DFT results

Pt3Se2 (P-62m, #189) was studied in r2SCAN+rVV10, where its magnetic moment per formula unit equals 0.00 μB.
Within DFT-r2SCAN, CrFeTe2 (P-3m1, #164) (remark: another spin order may be lower) is found to have a magnetic moment per formula unit of 4.05 μB.
FePd5 (Cmmm) was studied in DFT-PBEsol, where its magnetic moment per formula unit equals 4.89 μB.
AlWO4 (C2/m, #12) was studied in DFT-r2SCAN, where its magnetic moment per formula unit equals 0.00 μB.
Within r2SCAN+rVV10, KLi2F3 (I4/mmm, #139) is found to have a magnetic moment per formula unit of 0.00 μB.
Within DFT-r2SCAN, BeGeN2 (Pmc21, #26) is found to have a magnetic moment per formula unit of 0.00 μB.
NiOsO4 (P2/c, #13) was studied in DFT-r2SCAN, where its magnetic moment per formula unit equals 0.00 μB.
Mn2CoGa (Imm2, #44) was studied in DFT-r2SCAN, where its magnetic moment per formula unit equals 0.00 μB.
Ti2CrGa2 (P4/mbm, #127) was studied in DFT-r2SCAN (remark: another spin order may be lower), where its magnetic moment per formula unit equals 2.12 μB.
Within HSEsol, Ba3PtO4 (C2/m, #12) is found to have a magnetic moment per formula unit of 0.00 μB.
Within DFT-r2SCAN, CaScMn2O6 (Pmn21, #31) (remark: another spin order may be lower) is found to have a magnetic moment per formula unit of 7.0 μB.
Within DFT-PBEsol, Rh2Pd2Be3Al (P4/mmm, #123) is found to have a magnetic moment per formula unit of 0.00 μB.
Within DFT-r2SCAN, DyCu2Si2 (I4/mmm) (remark: 4f moments left out) is found to have a magnetic moment per formula unit of 0.00 μB.
BaSrPb2O6 (Fm-3m, #225) was studied in DFT-r2SCAN, where its magnetic moment per formula unit equals 0.00 μB.
K2MnP2O7 (P21/c, #14) was studied in r2SCAN+U, where its magnetic moment per formula unit equals 0.00 μB.
Zr4MoN4 (I4/m, #87) was studied in DFT-r2SCAN, where its magnetic moment per formula unit equals 0.00 μB.
Within DFT-r2SCAN, La3CdP3Te (R3m, #160) is found to have a magnetic moment per formula unit of 0.00 μB.
Within r2SCAN+rVV10, CrSnSe3 (R-3, #148) (remark: the magnetic order is undecided) is found to have a magnetic moment per formula unit of 3.0 μB.
Ti2NiCu (Pmmn, #59) was studied in DFT-PBE, where its magnetic moment per formula unit equals 0.00 μB.
Within HSEsol, chalcopyrite GaAlAs2 is found to have a magnetic moment per formula unit of 0.00 μB.
Within DFT-PBEsol, H2V2O5 (C2/m, #12) is found to have a magnetic moment per formula unit of 2.00 μB.
Within WC, La3MnGa3Ge2 (P-62m) (remark: not the ground state) is found to have a magnetic moment per formula unit of 2.73 μB.
Within r2SCAN+rVV10, PbAm3I8 (P3m1, #156) is found to have a magnetic moment per formula unit of 21.0 μB.
VCuI2H (P2/m, #10) was studied in DFT-HSE06, where its magnetic moment per formula unit equals 0.00 μB.
Within DFT-r2SCAN, RbK2MnF5 (P4/mbm) (remark: another spin order may be lower) is found to have a magnetic moment per formula unit of 5.00 μB.
Within WC, Heusler TiCo2Sn (Fm-3m, #225) is found to have a magnetic moment per formula unit of 1.98 μB.
CePa4N5 (R-3m) was studied in DFT-r2SCAN, where its magnetic moment per formula unit equals 0.00 μB.
ScUF6 (Fm-3m, #225) was studied in r2SCAN+U, where its magnetic moment per formula unit equals 3.00 μB.
FePdCo2 (I4/mmm, #139) was studied in DFT (LDA) (remark: another spin order may be lower), where its magnetic moment per formula unit equals 6.27 μB.
NaLiCu2Te2 (P4mm, #99) was studied in DFT-HSE06, where its magnetic moment per formula unit equals 0.00 μB.
LiV3OF11 (P21) was studied in r2SCAN+U+rVV10 (remark: the magnetic order is undecided), where its magnetic moment per formula unit equals 0.00 μB.
RuC3O3I2 (C2/m, #12) was studied in r2SCAN+rVV10, where its magnetic moment per formula unit equals 0.00 μB.